| Formula | Symmetry | Functional | Result |
|---|---|---|---|
| rhombohedral Zn$_3$Mg$_2$S$_5$ | R3m | r²SCAN+D3(BJ) | cell volume V (hexagonal axes) 613.7 Å³; number of formula units Z 3; volume per atom 20.46 Å³ |
| Mg2AsCl | R3m | PBEsol | conventional cell volume (hexagonal axes) 311.0 Å³; number of formula units Z 3; volume per atom 25.92 Å³ |
| monoclinic Hg$_2$PbSeS$_2$ | C2 | HSE06+D3 | cell volume V 297.8 Å³; number of formula units Z 2 |
| trigonal Al$_2$SeS | P$\bar{3}$m1 | CHGNet 0.3.0+D3(BJ) (machine-learned potential) | volume of the unit cell 174.0 Å³; number of formula units Z 2; volume per atom 21.75 Å³ |
| trigonal Al$_3$NiCoRu | P3m1 | r2SCAN | unit cell volume (6 atoms) 72.60 Å³ |
| MgCdS2 | Pmc21 | AM05 | unit cell volume 193.3 Å³; number of formula units Z 2 |
| HfZr5C3N3 | P3m1 | PBEsol | volume of the unit cell (Z = 1) 146.4 Å³; volume per atom 12.20 Å³ |
| orthorhombic ordered Sn$_{0.4}$Si$_{0.1}$Ge$_{0.5}$ | Imm2 | LDA | volume of the unit cell (20 atoms) 517.0 Å³ |
| tetragonal SnSe | I4/m | PET-OMat-S (machine-learned potential) | unit cell volume 572.6 Å³; number of atoms in the cell 16; volume per atom 35.79 Å³ |
| orthorhombic AlAg$_2$Ca$_3$ | Cmmm | PET-MAD-S 1.6 (machine-learned potential) | unit cell volume 302.6 Å³; number of formula units Z 2 |
| MgBe2ZnSe4 | P-42m | PET-OMat-S (machine-learned potential) | unit-cell volume 168.9 Å³; number of formula units Z 1 |
| trigonal PbZr$_2$Sr$_2$BaO$_9$ | P3m1 | r2SCAN | volume of the unit cell (Z = 1) 221.4 Å³ |